DFT results

Compound & Symmetry & Case & Method & Remark & Magnetic moment [μB per atom] & observed \\
\hline
Bi$_5$Fe$_4$MnO$_{15}$ & P1 & - & r2SCAN+U & - & 0.00 & - \\
Ce2GeBr2 & P-3m1 & - & r2SCAN+D3(BJ) & - & 0.40 & - \\
CsFe2O4 & P6322 & - & r2SCAN+U & - & 0.00 & - \\
MoO$_6$Sn$_2$ & P4$_2$/mnm & - & r2SCAN+U & - & 0.00 & - \\
As$_2$FeN$_2$SnTh$_2$ & P$\bar{4}$m2 & - & r2SCAN meta-GGA & - & 0.27 & - \\
Pt4CoNi & P4/nmm & +1.5% shear strain between [110] and [001] & HSE06 hybrid DFT & - & 0.74 & - \\
SrCoGe & P4/nmm & - & r2SCAN+rVV10 & - & 0.00 & - \\
GAG & P$\bar{3}$m1 & - & HSE06 hybrid DFT & - & 0.00 & - \\
CoRh$_5$ & Pmmm & - & r2SCAN meta-GGA & - & 0.00 & - \\
Sc16W15N48Te & R3 & - & r2SCANh & - & 0.00 & - \\
FePd$_3$ & R$\bar{3}$m & - & HSE06 hybrid DFT & doubtful: the cells may be in different spin or electronic states, so their differences needn't come from the stated change & 1.05 & FePd3 (Cu3Au type, Pm-3m): saturation moment per atom 1.1 μB (polycrystal, atomically ordered, extrapolated to 0 K, magnetisation) \\
BiOSc$_2$ & P4/nmm & - & r2SCAN meta-GGA & - & 0.00 & - \\
AsCaHMn & P4/nmm & P = 15 GPa & DFT (PBEsol) & - & 0.39 & - \\
Mg$_{15}$V & P$\bar{6}$m2 & - & r2SCAN meta-GGA & - & 0.00 & - \\
CoRh$_2$Si & I4/mmm & - & DFT (PBEsol) & - & 0.52 & - \\
GdRu$_2$ & P6$_3$/mmc & - & r2SCANh & - & 1.99 & saturation moment per atom 2.1 μB (MgZn2 type, 0 K) \\
Ba$_3$In$_2$O$_6$ & I4/mmm & - & HSE06 hybrid DFT & - & 0.00 & - \\
MnNbTaW & F$\bar{4}$3m & - & r2SCAN meta-GGA & - & 0.17 & - \\
N$_2$O$_3$Zr$_8$ & C2/m & - & r2SCAN meta-GGA & - & 0.00 & - \\
Gd2Si4CN6 & P21/c & - & r2SCAN meta-GGA & - & 0.00 & - \\
Y$_{2}$MnCo$_{2}$ & Immm & - & r2SCAN meta-GGA & - & 0.00 & - \\
CoNi$_5$Pt & R3m & - & OFR2 & - & 0.78 & - \\
Bi$_2$CrSe$_4$ & C2/m & - & r2SCAN+rVV10 & - & 0.57 & - \\
Mg$_2$Ru$_5$Si$_2$Sn & P4/mbm & - & r2SCAN meta-GGA & - & 0.15 & - \\
BaSr4Ti5O15 & P4/mmm & - & r2SCAN meta-GGA & - & 0.00 & - \\
Ir$_2$MnTa & P4/mmm & magnetic configuration: parallel & DFT (PBEsol) & doubtful & 0.43 & - \\
CrInPt$_2$ & P4/mmm & -2.4% biaxial strain parallel to (001) & DFT-LDA & - & 0.00 & - \\
Pb$_3$Y$_5$ & P6$_3$/mcm & - & rVV10 & - & 0.00 & - \\
Cu$_5$FePd$_4$ & P4/mmm & - & r2SCAN meta-GGA & - & 0.35 & - \\
O$_9$P$_3$Pd & Cc & - & r2SCAN meta-GGA & - & 0.08 & - \\
NdDyBiO4I & P4mm & - & HSE06 hybrid DFT & 4f moments left out & 0.00 & - \\
PbS$_6$Sn$_2$ & P$\bar{3}$1m & - & HSE06+D3 & - & 0.00 & - \\